formula, symmetry, theory, permittivity at 633 nm (ε1), permittivity at 633 nm (ε2)
ZnRuSc, "Imma, orthorhombic", r2SCAN, -5.2, 22
SnZn₂Rh₄Mg, "R3̄m, rhombohedral", r2SCAN, -0.14, 17
GaTa₄C₂As, "P6̄m2, hexagonal", r2SCAN, 4.1, 20
Au₂PtY, "Cmcm, orthorhombic", r2SCAN, 0.42, 18
WTiP₂, "Imm2, orthorhombic", r2SCAN, 13, 23
Ir₂PdHgO₆, "Cmmm, orthorhombic", r2SCAN, 11, 6.5
InMg₂Sr₃, "P3̄m1, trigonal", r2SCAN, -7.0, 16
Ga₃Zn₄Ca₂Si, "P4̄m2, tetragonal", r2SCAN, 0.12, 21
CrAg8, I4/mmm, r2SCAN, -16, 7.1
SnRu₂La₂, "C2/c, monoclinic", r2SCAN, 2.2, 25
RuFeScP₂, "I4̄m2, tetragonal", r2SCAN, 3.1, 14
PdGaAl, F-43m, r2SCAN, -15, 3.3
AlPt₆Sr₂B, "R3̄m, rhombohedral", r2SCAN, -0.39, 24
Bi₄Rh₃La₃, "I4̄3d, cubic", r2SCAN+rVV10, 4.7, 9.5
PtIrMnTa, "Pmmm, orthorhombic", r2SCAN, 15, 26
Y4Ir2Ag, R-3m, r2SCAN, -3.0, 15
Sr2Pt2Sb, Immm, r2SCAN+rVV10, 3.6, 17
PtMnHf₂, "P4/mmm, tetragonal", r2SCAN, 11, 23
GaZnPdNi, "F4̄3m, cubic", r2SCAN, -4.7, 7.9
Ag₅Pd₆Mg, "Cmmm, orthorhombic", r2SCAN, -5.0, 15
AuSr₂As₂, "C2/m, monoclinic", r2SCAN+rVV10, 11, 12
La8RuAu2, C2/m, r2SCAN, -8.2, 21
Al₂Ga₂Mg, "C2/c, monoclinic", r2SCAN, -49, 26
W₂LaGe₂C, "P4/mmm, tetragonal", r2SCAN, 9.8, 23
ZnBa₂Si, "P2₁/m, monoclinic", r2SCAN, 3.9, 11
InIrRhSc, "F4̄3m, cubic", r2SCAN, -2.5, 13
BaAg8As4, I4/m, r2SCAN, 7.7, 13
Pt₅MgSc₆, "Immm, orthorhombic", r2SCAN, -4.9, 8.5
ScZrPd2Zn2, P-3m1, r2SCAN, -3.6, 16
Remeika phase Sn₁₃Rh₄Sm₃, -, r2SCAN, 1.9, 29
SrAu5Sb2, Immm, r2SCAN, -2.6, 21
SnY₈Ge₃Te₄, "R3̄m, rhombohedral", r2SCAN+rVV10, 5.7, 11